r²SCAN+rVV10 gives Ca4Sb3 in #220 a density of states at the Fermi energy including spin-orbit interaction of 0.65 per eV per atom. r²SCAN gives BaAu2Ge in #119 a density of states at the Fermi energy including spin-orbit interaction of 0.32 per eV per atom. r²SCAN gives ThRh2B2C in #139 a density of states at the Fermi energy including spin-orbit interaction of 0.17 per eV per atom. r²SCAN predicts that Eu6ReO12 in R-3 has a density of states at the Fermi energy including spin-orbit interaction of 0.63 per eV per atom. r²SCAN predicts that Pd12Te in P-1 has a density of states at the Fermi energy including spin-orbit interaction of 1.11 per eV per atom. r²SCAN+rVV10 gives HgTl2S in R3m a density of states at the Fermi energy including spin-orbit interaction of 0.11 per eV per atom. r²SCAN gives HfRuAl in P-62m a density of states at the Fermi energy including spin-orbit interaction of 0.64 per eV per atom and an atomization energy per atom with SOC of 5.91 eV atom⁻¹. r²SCAN+rVV10 gives Y6SiTe5 in #12 a density of states at the Fermi energy including spin-orbit interaction of 0.48 per eV per atom. r²SCAN gives MgTa5Ir6 in Immm a density of states at the Fermi energy including spin-orbit interaction of 0.30 per eV per atom and an atomization energy per atom with SOC of 7.12 eV atom⁻¹. r²SCAN gives Sr2Pd4Sn3Sb in #115 a density of states at the Fermi energy including spin-orbit interaction of 0.44 per eV per atom. r²SCAN+rVV10 gives lutetium polonide in #225 a density of states at the Fermi energy including spin-orbit interaction of 0.66 per eV per atom. r²SCAN gives Sr4GeSb in #15 a density of states at the Fermi energy including spin-orbit interaction of 0.19 per eV per atom. r²SCAN predicts that Ca8AuGa2 in #12 has a density of states at the Fermi energy including spin-orbit interaction of 0.54 per eV per atom. r²SCAN predicts that Hf6MnPt2 in #38 has a density of states at the Fermi energy including spin-orbit interaction of 0.99 per eV per atom and an atomization energy per atom with SOC of 6.00 eV atom⁻¹. r²SCAN gives LaAu2Zn6 in #123 a density of states at the Fermi energy including spin-orbit interaction of 0.32 per eV per atom. r²SCAN gives Mg6PdAu3 in #11 a density of states at the Fermi energy including spin-orbit interaction of 0.29 per eV per atom. r²SCAN+rVV10 gives Cu2HgSiTe2Se2 in Fmm2 a density of states at the Fermi energy including spin-orbit interaction of 0.006 per eV per atom. r²SCAN predicts that Y4PtPSe2 in #10 has a density of states at the Fermi energy including spin-orbit interaction of 0.59 per eV per atom. r²SCAN gives Sc2CoPt in #123 a density of states at the Fermi energy including spin-orbit interaction of 0.40 per eV per atom and an atomization energy per atom with SOC of 5.28 eV atom⁻¹. r²SCAN predicts that La2Pd4GaSn in #164 has a density of states at the Fermi energy including spin-orbit interaction of 0.57 per eV per atom. r²SCAN predicts that V2CoNiIr2Al2 in #115 has a density of states at the Fermi energy including spin-orbit interaction of 0.52 per eV per atom and an atomization energy per atom with SOC of 5.44 eV atom⁻¹. r²SCAN gives Mn2Pd6Au in #69 a density of states at the Fermi energy including spin-orbit interaction of 0.51 per eV per atom. r²SCAN gives WNi6Pd in #123 a density of states at the Fermi energy including spin-orbit interaction of 0.51 per eV per atom. r²SCAN+rVV10 predicts that La4OsPtBr2 in #10 has a density of states at the Fermi energy including spin-orbit interaction of 0.29 per eV per atom. r²SCAN+rVV10 predicts that K2Th2PuTe6 in #12 has a density of states at the Fermi energy including spin-orbit interaction of 0.56 per eV per atom. r²SCAN+rVV10 predicts that MnFeSb6 in #12 has a density of states at the Fermi energy including spin-orbit interaction of 0.01 per eV per atom. r²SCAN predicts that BaAg2Bi2O6 in #12 has a density of states at the Fermi energy including spin-orbit interaction of 0.04 per eV per atom. r²SCAN predicts that Y2RuIr3Ge4 in #115 has a density of states at the Fermi energy including spin-orbit interaction of 0.42 per eV per atom. r²SCAN predicts that Sc4AuC2S in #187 has a density of states at the Fermi energy including spin-orbit interaction of 0.32 per eV per atom. r²SCAN predicts that Y2VPt3Si4 in #115 has a density of states at the Fermi energy including spin-orbit interaction of 0.24 per eV per atom and an atomization energy per atom with SOC of 5.75 eV atom⁻¹. r²SCAN gives Sc3TaPd12 in #123 a density of states at the Fermi energy including spin-orbit interaction of 0.27 per eV per atom. r²SCAN predicts that NbMnIr6 in P-6m2 has a density of states at the Fermi energy including spin-orbit interaction of 0.59 per eV per atom and an atomization energy per atom with SOC of 6.41 eV atom⁻¹.